Calculated properties

Task: estimate the r²SCAN+D3(BJ) result for CuSCO3F3 in R-3.
Answer: volume of the conventional unit cell (hexagonal axes, Z = 6) 663.1 Å³

Task: estimate the r2SCAN meta-GGA result for CaMgAu5 in I-4m2.
Answer: unit cell volume 271.7 Å³ and number of atoms in the cell 14

Task: estimate the DFT (PBE) result for GeWO5 in I4mm.
Answer: conventional cell volume (14 atoms) 231.7 Å³

Task: estimate the r2SCAN meta-GGA result for Y2RuIn in Fm-3m.
Answer: volume of the unit cell (Z = 4) 365.3 Å³ and volume per atom 22.83 Å³

Q: What does rev-vdW-DF2 give for Ti3SSe2Te3 in P3m1?
A: The volume of the unit cell is 214.0 Å³ and the number of atoms in the cell is 9.

Task: estimate the r2SCAN meta-GGA result for K3DyF6 in P-31m.
Answer: cell volume 249.1 Å³, number of formula units Z 1 and volume per atom 24.91 Å³

Q: What does r²SCAN-L give for CaHfNbIr2 in I-4m2?
A: The volume of the conventional unit cell is 213.9 Å³ and the number of atoms in the cell is 10.

Task: estimate the EAM (force field) result for CoNiFe2 in Imm2.
Answer: volume of the unit cell 90.19 Å³ and number of formula units Z 2

Task: estimate the r2SCAN meta-GGA result for VNi5 in Cmmm.
Answer: conventional cell volume 128.8 Å³ and number of formula units Z 2

Q: What does DFT (PBEsol) give for ZnInBiTe in R3m?
A: The unit-cell volume (hexagonal axes, Z = 3) is 396.4 Å³.

Q: What does MACE-MPA-0 (machine-learned potential) give for Sc4HfNi5 in P4/mmm?
A: The unit cell volume (Z = 1) is 161.3 Å³ and the volume per atom is 16.13 Å³.

Q: What does r2SCAN meta-GGA give for ReMnRu in Amm2?
A: The unit cell volume (12 atoms) is 165.6 Å³.

Q: What does HSE06 hybrid DFT give for HfMoZr2Si4 in Pmmm?
A: The volume of the conventional unit cell (Z = 1) is 134.7 Å³.

Task: estimate the r²SCAN+rVV10 result for RuGa31Sb8As24 in Cm.
Answer: unit cell volume 3055 Å³ and number of atoms in the cell 128

Q: What does DFT (PBEsol) give for KBaScGe2O7 in Cc?
A: The cell volume V is 681.1 Å³ and the number of atoms in the cell is 48.

Q: What does r²SCAN-L give for CuF in F-43m?
A: The volume of the conventional unit cell is 110.0 Å³ and the number of atoms in the cell is 8.

Q: What does DFT (PBEsol) give for NaCaNbBiO6 in F-43m?
A: The unit cell volume is 563.3 Å³ and the number of formula units Z is 4.

Task: estimate the MACE-MPA-0 (machine-learned potential) result for Sr2TiSnO6 in P4/mcc.
Answer: unit cell volume (20 atoms) 258.7 Å³ and volume per atom 12.94 Å³

Q: What does DFT (PBEsol) give for NiIr2 in P-3m1?
A: The unit cell volume (3 atoms) is 39.08 Å³.

Q: What does r²SCAN+D3(BJ) give for CdZn in P-6m2?
A: The unit cell volume is 35.01 Å³, the number of formula units Z is 1 and the volume per atom is 17.50 Å³.

Q: What does DFT-LDA give for CuAl2-type In2Cu?
A: The cell volume V (12 atoms) is 224.1 Å³.

Q: What does DFT (PBEsol) give for CaMg2P2O8 in P-3?
A: The volume of the unit cell is 174.3 Å³, the number of atoms in the cell is 13 and the volume per atom is 13.41 Å³.

Task: estimate the DFT (PBEsol) result for Cs2AgGdBr6 in Fm-3m.
Answer: unit-cell volume (Z = 4) 1382 Å³ and volume per atom 34.55 Å³

Task: estimate the MS-B86bl result for Ti3ZnC2 MAX phase.
Answer: conventional cell volume (Z = 2) 151.7 Å³